at 0 K, the Pockels tensor predicts that SnSrGeSe3S (P2_1/m) has a maximum clamped Pockels coefficient r^S of 0.00 pm/V, a max. n³r^S/ε (ε parallel to the field) of 0.00 pm/V and a maximum clamped electro-optic figure of merit n³r of 0.0 pm/V.
DD-RSH-CAM gives CaTiO3 (R-3) a calculated difference between the lowest direct and fundamental band gaps (E_dir − Eg) in DD-RSH-CAM of 0.01 eV.
PBEsol gives PtMo (Pmma) a volume per atom of 14.9 Å³ per atom.
r2SCAN predicts that Mn2NaPO (P4mm) has a mass per unit volume of 3.44 g/cm^3, a decomposition energy (negative if stable) of 143 meV/atom and a cohesive energy of 3.83 eV atom⁻¹.
optB88-vdW gives bcc tantalum (at 4.5 GPa) a mean density of states in a window of roughly ±0.2 eV centred on EF of 1.339 states/eV per atom, an average Fermi velocity of 6.037 10⁵ m/s, a direction-averaged Drude plasma frequency of 9.086 eV and a mean ρ0 × λ over crystal directions of 4.111 10⁻¹⁶ Ω m². When Ta (Im-3m) at ambient pressure is measured, the plasma energy is 6.2 eV.
PBE gives Mn3VTi (P4/nmm) a mass per unit volume of 7.19 g/cm^3, a decomposition energy (negative if stable) of 92 meV/atom, a cohesive energy of 4.65 eV atom⁻¹ and a N(EF) of 0.82 per eV per atom.
r2SCAN+rVV10 predicts that Mg2BaP2 (Pnma) has a formation energy from the elements of -1.11 eV atom⁻¹.
r2SCAN gives Al3Ir4Mg (P4/mmm) a mass per unit volume of 13.25 g/cm^3, a cohesive energy of 6.06 eV atom⁻¹ and a N(EF) of 0.139 per eV per atom.